compound; space group; functional; result
triclinic HfAgLiBa2S5; P-1, #2; PET-OMat-S+D3(BJ) (machine-learned potential); unit cell volume (20 atoms) 465.6 Å³
rhombohedral IrLa6O12; R-3, #148; SevenNet-0 (machine-learned potential); unit cell volume (hexagonal axes, Z = 3) 929.7 Å³
rhombohedral Ge2Pb7C; R3m, #160; DFT-LDA; "unit cell volume (hexagonal axes) 893.5 Å³; number of formula units Z 3"
tetragonal SnIr2Sc3; P4/mmm, #123; r2SCAN meta-GGA; "unit cell volume (Z = 1) 112.5 Å³; volume per atom 18.75 Å³"
hexagonal Tl3Tb5; P6_3/mcm, #193; r2SCAN meta-GGA; "unit cell volume 469.3 Å³; number of formula units Z 2"
HfZrO4; P-1; r2SCAN meta-GGA; "unit cell volume (12 atoms) 140.0 Å³; volume per atom 11.67 Å³"
cubic Co3Fe; Pm-3m, #221; PET-OMat-S (machine-learned potential); unit cell volume (4 atoms) 44.24 Å³
Ca2MgNSb; P4/mmm; DFT-LDA; unit cell volume (Z = 1) 98.30 Å³
chalcopyrite InLiTe2; I-42d, #122; RPBE; "unit cell volume (Z = 4) 572.2 Å³; volume per atom 35.76 Å³"
orthorhombic SnCuPd2; Pmmm, #47; HSE06 hybrid DFT; "unit cell volume (16 atoms) 248.1 Å³; volume per atom 15.50 Å³"
orthorhombic ScTe5; Cmcm, #63; r2SCAN+D4; unit cell volume (Z = 4) 814.6 Å³
tetragonal Li2B4O7; I4_1cd, #110; PET-OMATPES (a learned potential that was trained on r2SCAN), at its own relaxed structure and not DFT's; "unit cell volume (104 atoms) 922.5 Å³; volume per atom 8.870 Å³"
monoclinic WAlSr3N5; C2/c, #15; r2SCAN meta-GGA; "unit cell volume 1367 Å³; number of atoms in the cell 80; volume per atom 17.09 Å³"
monoclinic SnMgSi2O6; C2/c, #15; GGA-PBEsol; unit cell volume (Z = 4) 467.3 Å³
tetragonal Mg2BaSb2; I4/mmm, #139; r2SCAN meta-GGA; unit cell volume (10 atoms) 309.8 Å³
CsRbK4P2; R-3m; r2SCAN+rVV10; "unit cell volume (hexagonal axes) 762.0 Å³; number of formula units Z 3"